## TlScTe₂ (space group #160)
DFT (LDA) results
bulk modulus: 43 GPa

## Dy6Co2Ga (space group Immm)
DFT-r2SCAN results
bulk modulus: 57 GPa

## Sr₂ZnPbS₄ (space group #10)
DFT-PBEsol results
bulk modulus: 47 GPa

## Ba₂Mg₃F₁₀ (space group #12)
DFT-r2SCAN results
bulk modulus: 77 GPa

## Ta₈NbW₂ (space group #12)
DFT-r2SCAN results
bulk modulus: 216 GPa

## BaSrCa2Au4 (space group R-3m)
DFT-r2SCAN results
bulk modulus: 33 GPa

## W₆AlSi (space group #200)
DFT-r2SCAN results
bulk modulus: 283 GPa

## Hf₅TiN₅ (space group #12)
DFT-PBEsol results
bulk modulus: 250 GPa